Calculated properties

r2SCAN meta-GGA gives Ba$_2$ZrTiN$_4$ (space group No. 82) (constrained to the Ba$_2$HfZrN$_4$ lattice) a lowest zone-center optical phonon frequency (negative if imaginary) of 78.32 cm^-1, a relative permittivity ε$_r$ (electronic contribution, averaged over directions) of 6.491, a n$_∞$ (orientational average) of 2.548 and an optical anisotropy Δn (n$_e$ − n$_o$) of -0.103.
r2SCAN meta-GGA predicts that the (103) surface of UFe2Si2 (space group I4/mmm) (ending in Fe over Si) has a tensile surface stress τ averaged over in-plane directions of 0.3 N/m.
r2SCAN meta-GGA gives Ni$_3$PtGe$_2$ (space group No. 99) (remark: metallic, and in good metals electrons carry most of the heat) a B/G ratio of 5.85, a compressional wave velocity of 4.62 km/s, a transverse elastic wave velocity v$_t$ of 1.72 km/s, a mean acoustic wave velocity of 1.96 km/s, a Θ$_D$ of 248 K and an amorphous limit of the lattice thermal conductivity of 0.81 W/m-K.
r2SCAN meta-GGA gives Zr$_5$In$_4$ (space group No. 193) a D$_{calc}$ of 7.54 g/cm3.
r2SCAN+U gives Ba4CaMn2MoO12 (space group R3m) a root-mean-square displacement of Ba along one axis at 298 K of 0.096 Å, a root-mean-square displacement of Ca along one axis at 298 K of 0.071 Å, a root-mean-square displacement of Mn along one axis at 298 K of 0.069 Å, a root-mean-square displacement of Mo along one axis at 298 K of 0.072 Å and a root-mean-square displacement of O along one axis at 298 K of 0.107 Å.
r2SCAN+D3(BJ) gives ordered Cd$_{0.5}$Hg$_{0.5}$O (space group No. 59) (remark: doubtful: the cell and its end members may not have kept one structure) a ΔH$_{mix}$ relative to HgO (Pnma) and CdO (Pnma) of 78.51 meV atom⁻¹.
r2SCAN meta-GGA predicts that a (010) slab of Ba$_3$Mg$_7$In$_4$ (space group No. 12) (top layer Ba$_3$Mg$_7$In$_4$, then Ba$_3$Mg$_7$In$_4$) has a surface energy γ of 0.68 J m-2.
r2SCAN meta-GGA predicts that Ca$_2$YIn$_2$ (space group No. 127) has a cell volume per atom of 30.6 Å³/atom.
r2SCAN meta-GGA predicts that YRhSb (space group No. 189) has a N(E$_F$) including spin-orbit coupling of 0.54 per eV per atom.
r2SCAN+rVV10 gives C$_4$H$_{10}$HgS$_2$ (space group No. 15) an electron effective mass along b of 2.6 m0, an electron effective mass at 11° from the a axis of 3.1 m0 and an electron m* at 11° relative to the a–b plane normal of 4.9 m0.
HSE06 hybrid DFT gives orthorhombic SnS (space group No. 62) a computed direct band gap of 1.48 eV and a computed band gap with SOC of 1.16 eV. Experiment gives it a smallest direct gap of 1.3 eV (orthorhombic) and a band gap of 1.1 eV (herzenbergite, indirect).
r2SCAN+U and HSE06 gives AgMgCo2F8 (space group Amm2) a position of the strongest infrared absorption band of 453 cm^-1, an integrated IR intensity (strongest peak) of 684 km/mol, a total integrated IR intensity of 3193 km/mol and a frequency of the highest polar LO mode of 567 cm^-1.